crystal & symmetry & method & result \\
\hline
Fe$_4$CoGe$_2$ & R-3m, No. 166 & DFT (PBEsol) & unit cell volume (hexagonal axes) 239.5 Å³; number of formula units Z 3 \\
LiCr$_2$F$_6$ & P1, No. 1 & DFT (r2SCAN) & unit cell volume (Z = 1) 105.2 Å³; volume per atom 11.69 Å³ \\
Sc$_2$TiPt$_5$ & P4/mmm, No. 123 & DFT (PBE) & unit cell volume (16 atoms) 262.4 Å³ \\
LiOH & P4/nmm, No. 129 & r2SCAN+D4 & unit cell volume (Z = 2) 51.13 Å³ \\
CaPtAl & P4/nmm & DFT (PBEsol) & unit cell volume 123.7 Å³; number of formula units Z 2 \\
WPtS2Se2 & Cm & r2SCAN+D3(BJ) & unit cell volume (Z = 2) 242.5 Å³ \\
Zr$_6$FeGaSn & P-6, No. 174 & mBEEF & unit cell volume 182.3 Å³; number of formula units Z 1; volume per atom 20.25 Å³ \\
InBNP & R3m, No. 160 & DFT (PBEsol) & unit cell volume (hexagonal axes, Z = 3) 164.9 Å³ \\
AlSnAsO$_4$ & Pbam, No. 55 & r2SCAN+rVV10 & unit cell volume 364.6 Å³; number of atoms in the cell 28 \\
Hf$_8$Ru$_3$Au & P4/mmm, No. 123 & MS0 & unit cell volume 221.8 Å³; number of atoms in the cell 12 \\
Ra$_3$Au$_2$ & R-3m, No. 166 & DFT (r2SCAN) & unit cell volume (hexagonal axes, 15 atoms) 718.6 Å³; volume per atom 47.91 Å³ \\
Ca2Eu2In3Ge4 & C2/m & PBE+U & unit cell volume 570.7 Å³; number of formula units Z 2 \\